DFT results

| compound | space group | case | theory | result |
|---|---|---|---|---|
| Ca<sub>2</sub>LaPt | Cmcm | - | r²SCAN | orbital-resolved DOS at E<sub>F</sub> for Ca 3d (eV⁻¹ per Ca atom) 0.52; orbital-resolved DOS at E<sub>F</sub> for La 5d (eV⁻¹ per La atom) 1.61; orbital-resolved DOS at E<sub>F</sub> for La 4f (eV⁻¹ per La atom) 0.10; orbital-resolved DOS at E<sub>F</sub> for Pt 5d (eV⁻¹ per Pt atom) 0.12 |
| Sr<sub>3</sub>Ge<sub>2</sub>B<sub>6</sub>O<sub>16</sub> | P-1 | T = 300 K | r²SCAN | frequency ω at which the normalized cumulative κ<sub>L</sub> of 100 nm grains reaches 50% 71 cm⁻¹; frequency ω at which the normalized cumulative κ<sub>L</sub> of 100 nm grains reaches 90% 227 cm⁻¹ |
| CdGa2I6 | R3 | - | r2SCAN+rVV10 | E<sub>exfol</sub> 12.4 meV/Å^2; E<sub>exf</sub> 62 meV per atom; ionisation energy I of the free-standing layer 6.25 eV |
| TiV4Al5 | P4/mmm | - | r²SCAN | average partial charge on titanium by Bader partitioning 0.71 e; average partial charge on vanadium by Bader partitioning 0.25 e; average partial charge on aluminum by Bader partitioning -0.34 e |